{"formula": "Zr₄Ir₄Cu₄AlGa₃", "sg": "P4̄3m", "xc": "MACE-MPA-0 (machine-learned potential)", "unit cell volume [Å³]": 253.7, "number of atoms in the cell": 16}
{"formula": "IrRh", "sg": "P3̄m1", "xc": "GGA-PBEsol", "unit cell volume (Z = 4) [Å³]": 111.2}
{"formula": "AuCrTe₄", "sg": "P2/m", "xc": "r2SCAN+rVV10", "unit cell volume (6 atoms) [Å³]": 166.1, "volume per atom [Å³]": 27.69}
{"formula": "CaRhO₆Cl", "sg": "P312", "xc": "r²SCAN", "unit cell volume [Å³]": 104.3, "number of formula units Z": 1}
{"formula": "Ti₂NbTa₂C₅", "sg": "R3m", "xc": "GGA-PBEsol", "unit cell volume (hexagonal axes) [Å³]": 317.4, "number of formula units Z": 3}
{"formula": "MgGa₂C₂", "sg": "P2₁/m", "xc": "r²SCAN", "unit cell volume (Z = 12) [Å³]": 930.0, "volume per atom [Å³]": 15.50}
{"formula": "GaAl₂AsP₂", "sg": "Imm2", "xc": "PBE+D3", "unit cell volume (12 atoms) [Å³]": 258.2, "volume per atom [Å³]": 21.51}
{"formula": "Au₄BC", "sg": "P4/mmm", "xc": "r²SCAN", "unit cell volume (6 atoms) [Å³]": 90.35}
{"formula": "YAl₂N₃", "sg": "P3̄m1", "xc": "GGA-PBE", "unit cell volume [Å³]": 63.31, "number of formula units Z": 1}
{"formula": "HfZrNb₂N₄", "sg": "Pmm2", "xc": "r²SCAN", "unit cell volume [Å³]": 89.66, "number of formula units Z": 1}
{"formula": "Sr₄CuZnW₂O₁₂", "sg": "P4/m", "xc": "r²SCAN", "unit cell volume [Å³]": 248.4, "number of formula units Z": 1}
{"formula": "PuCo2", "sg": "Fd-3m", "xc": "DFT-LDA", "remark": "doubtful", "unit cell volume [Å³]": 314.1, "number of atoms in the cell": 24, "volume per atom [Å³]": 13.09}
{"formula": "Y₃Zn₂Ga", "sg": "C2/m", "xc": "r²SCAN", "unit cell volume (12 atoms) [Å³]": 272.3}
{"formula": "Na₂Si(PO₄)₂", "sg": "P3̄", "xc": "r²SCAN", "unit cell volume [Å³]": 152.6, "number of formula units Z": 1}
{"formula": "ScCu₂GaO₄", "sg": "P3̄m1", "xc": "r2SCAN+D3(BJ)", "unit cell volume (Z = 1) [Å³]": 93.42, "volume per atom [Å³]": 11.68}
{"formula": "Y₂SiS", "sg": "P4/mmm", "xc": "GGA-PBEsol", "unit cell volume (Z = 1) [Å³]": 88.74, "volume per atom [Å³]": 22.18}